- Na$_2$Ni(CO$_3$)(PO$_4$) (space group #1): r²SCAN+U DOS at E$_F$ 0.15 per eV per atom
- Ca$_4$As$_2$Se (space group #227): r²SCAN + spin-orbit coupling hole-band spin splitting 0.00 meV, valence-band spin-splitting coefficient α 0.00 eV Å, conduction-electron spin splitting 0.00 meV, SOC-induced spin-splitting parameter α (conduction band) 0.00 eV Å
- PbGeI$_4$ (space group #12), 2D sheet, 1 layer: DFT-HSE06 surface electron affinity χ 3.64 eV
- alpha-Al$_2$O$_3$, Zr-N pair (ZrAl–NO): DFT-HSE06 (remark: N_O–Zr_Al(+4) may not be converged; the host may rearrange around N_O–Zr_Al(+4); shallow levels aren't counted) most positive stable charge state 4 e
- KLi$_6$RuO$_6$ (space group #166): DFT-r2SCAN mean net atomic charge of K from Bader analysis 0.80 e, mean net atomic charge of Li from Bader analysis 0.88 e, mean net atomic charge of Ru from Bader analysis 2.11 e, mean net atomic charge of O from Bader analysis -1.36 e
- Mo$_3$N$_4$H (space group #156): DFT-PBEsol modulus of rigidity 93 GPa, modulus of elasticity 246 GPa
- Ba$_2$SrTiAl$_2$O$_9$ (space group #164): MS2 (remark: doubtful: it includes the strain energy of another functional's geometry) ΔE$_f$ -2.94 eV per atom
- La$_3$YS$_6$ (space group #148), p-type conduction: r²SCAN + spin-orbit coupling thermopower at 900 K for a doping level of 1e+18 cm⁻³ 782 μV/K, thermopower at 900 K for a doping level of 1e+19 cm⁻³ 584 μV/K, thermopower at 900 K for a doping level of 1e+20 cm⁻³ 386 μV/K, thermopower at 900 K for a doping level of 1e+21 cm⁻³ 194 μV/K
- scheelite SrWO$_4$, -0.75% uniaxial strain along [110]: optB86b-vdW calculated direct band gap 4.504 eV
- TiCoRuGe (space group #216): r²SCAN + spin-orbit coupling μ$_{orb}$ of Ru (spins ∥ c) 0.003 μB, orbital contribution to the Ru magnetic moment with spins oriented along the a axis 0.003 μB
- CsSc$_{10}$Hf$_4$S$_{24}$ (space group #10): r²SCAN+rVV10 bulk modulus 25 GPa
- Co$_7$Al$_3$ (101) (space group #12): DFT-r2SCAN WF 4.82 eV